DFT results

Compound & Space group & System & Method & Remark & Electronic heat capacity coefficient [mJ/(mol K²)] \\
\hline
Nb2Cu & - & (001) thin film, about 9 Å thick & PBEsol+DMFT & - & 9.216 \\
Sc4RhCu2Al & R-3m, No. 166 & - & PBEsol+DMFT & - & 10.472 \\
Er2Ni2Sn & Immm & - & PBEsol+DMFT & not the ground state & 8.130 \\
ZrNbMn2 & Fm-3m, No. 225 & (110) face, 4.4 Å film & PBEsol+DMFT & - & 71.04 \\
vanadium(IV) oxide(R) (VO2) & - & at 2.5 GPa & PBEsol+DMFT & - & 19.020 \\
CdIrRhAl & F-43m, No. 216 & - & PBEsol+DMFT & - & 3.032 \\
VZn2Al & C2/m, No. 12 & - & PBEsol+DMFT & - & 4.464 \\
ReNi7 & Fm-3m, No. 225 & - & PBEsol+DMFT & - & 45.640 \\
Nb4CoRh3 & Fmm2, No. 42 & - & PBEsol+DMFT & - & 24.984 \\
PdNi2 & P-3m1, No. 164 & - & PBEsol+DMFT & - & 73.80 \\
Ti7Rh & Immm & - & PBEsol+DMFT & - & 34.368 \\
ZrNi6Pt2 & Immm & - & PBEsol+DMFT & - & 44.622 \\
Ti2In2N & R-3m, No. 166 & - & PBEsol+DMFT & - & 8.450 \\
WPt2Co & Cmcm, No. 63 & - & PBEsol+DMFT & - & 16.060 \\
RhZn2Ga & P6_3/mmc, No. 194 & - & PBEsol+DMFT & - & 4.152 \\
MnBi2 & Pnnm, No. 58 & on the lattice of MnSb2 & PBEsol+DMFT & - & 57.12 \\